Calculated properties

InLaTe<sub>2</sub> (R3m) / r²SCAN+rVV10 / energy above hull 148 meV/atom / cohesive energy 4.15 eV/atom / density 5.68 g/cm³ / formation energy with spin-orbit coupling -1.173 eV/atom
tetragonal Cs2CeBr2Cl4 (I4/mmm) / r²SCAN+rVV10 / energy above hull 7 meV/atom / cohesive energy 3.85 eV/atom / density 3.86 g/cm³
Pb<sub>4</sub>PoS<sub>4</sub>Sn (R3m) / r²SCAN+rVV10 / energy above hull 37 meV/atom / cohesive energy 3.60 eV/atom / density 7.73 g/cm³ / formation energy with spin-orbit coupling -0.435 eV/atom
Li<sub>2</sub>Mn<sub>5</sub>O<sub>10</sub> (P-1) / r²SCAN+U / energy above hull 50 meV/atom / density 4.26 g/cm³
Rb3Cr(O2)4 (I-42m) / r2SCAN / energy above hull 231 meV/atom / cohesive energy 3.63 eV/atom / density 3.82 g/cm³
AlF<sub>6</sub>LiSr (P2<sub>1</sub>/c) / r2SCAN / energy above hull 10 meV/atom / cohesive energy 5.22 eV/atom / density 3.65 g/cm³ [measured: AlF6LiSr (trigonal, P-31c): density = 3.45 g/cm³ (300 K)]
HfLi<sub>4</sub>O<sub>6</sub>V (C2) / r²SCAN+U / energy above hull 46 meV/atom / density 5.25 g/cm³ / formation energy with spin-orbit coupling -2.740 eV/atom
AlGaNa<sub>2</sub>Te<sub>4</sub> (I-4) / r²SCAN+rVV10 / energy above hull 15 meV/atom / cohesive energy 3.13 eV/atom / density 4.12 g/cm³ / formation energy with spin-orbit coupling -0.737 eV/atom
Na3Pu2SbSe6 (C2/m) / r²SCAN+rVV10 / energy above hull 8 meV/atom / cohesive energy 3.90 eV/atom / density 6.11 g/cm³ / formation energy with spin-orbit coupling -1.400 eV/atom
Rb3Ac3ZrO8 (R-3m) / r2SCAN / energy above hull 64 meV/atom / cohesive energy 5.68 eV/atom / density 6.07 g/cm³ / formation energy with spin-orbit coupling -2.934 eV/atom
Ba<sub>2</sub>Sb<sub>3</sub>Sr<sub>2</sub> (C2/m) / r²SCAN+rVV10 / energy above hull 66 meV/atom / cohesive energy 3.62 eV/atom / density 4.77 g/cm³ / formation energy with spin-orbit coupling -1.227 eV/atom
orthorhombic Br<sub>3</sub>CsPb / r²SCAN+rVV10 / energy above hull 0.0 meV/atom / cohesive energy 3.16 eV/atom / density 5.23 g/cm³ / formation energy with spin-orbit coupling -1.436 eV/atom [measured: density = 4.86 g/cm³ (orthorhombic)]
C<sub>13</sub>H<sub>6</sub>HgN<sub>4</sub>OS<sub>2</sub> (C2/c) / r²SCAN+rVV10 / energy above hull 303 meV/atom / cohesive energy 5.23 eV/atom / density 2.47 g/cm³ / formation energy with spin-orbit coupling 0.070 eV/atom
AgCaCl<sub>6</sub>Sc (P-31c) / r²SCAN+rVV10 / energy above hull 15 meV/atom / cohesive energy 4.13 eV/atom / density 3.02 g/cm³
BaHfNpO<sub>6</sub> (P-31c) / r²SCAN+U / energy above hull 88 meV/atom / density 7.02 g/cm³
C15H13HgNOS2 (Cc) / r²SCAN+rVV10 / energy above hull 236 meV/atom / cohesive energy 4.87 eV/atom / density 2.26 g/cm³ / formation energy with spin-orbit coupling -0.010 eV/atom
GeP (Cmc2<sub>1</sub>) / r²SCAN+rVV10 / energy above hull 0.0 meV/atom / cohesive energy 3.82 eV/atom / density 3.91 g/cm³ [measured: GeP (tetragonal high-pressure phase (distorted NaCl), quenched, I4mm): density = 4.9 g/cm³ (X-ray density)]
AgC<sub>6</sub>F<sub>5</sub> (Cmcm) / r²SCAN+rVV10 / energy above hull 391 meV/atom / cohesive energy 5.16 eV/atom / density 3.03 g/cm³
Ba3HfS5 (I4/mcm) / r²SCAN+rVV10 / energy above hull 75 meV/atom / cohesive energy 5.43 eV/atom / density 4.88 g/cm³ / formation energy with spin-orbit coupling -2.240 eV/atom
O<sub>19</sub>Re<sub>4</sub>Sr<sub>7</sub> (C2/m) / r2SCAN / energy above hull 0.0 meV/atom / cohesive energy 5.79 eV/atom / density 7.05 g/cm³ / formation energy with spin-orbit coupling -2.563 eV/atom
Sr2TiO4 (P21/c) / r2SCAN / energy above hull 34 meV/atom / cohesive energy 6.12 eV/atom / density 4.40 g/cm³ [measured: Sr2TiO4 (I4/mmm): density = 4.7 g/cm³]
F<sub>8</sub>Mg<sub>2</sub>SrV (Cmmm) / r²SCAN+U / energy above hull 86 meV/atom / density 3.56 g/cm³
MnO<sub>24</sub>P<sub>6</sub>Ti<sub>3</sub>V<sub>2</sub> (R3) / r²SCAN+U / energy above hull 28 meV/atom / density 3.26 g/cm³
NpPr<sub>3</sub>Rb<sub>4</sub>S<sub>8</sub> (R-3m) / r²SCAN+rVV10 (remark: 4f levels left out) / energy above hull 0.0 meV/atom / density 4.45 g/cm³ / net moment without 4f moments 4 μB per formula unit / formation energy with spin-orbit coupling -2.049 eV/atom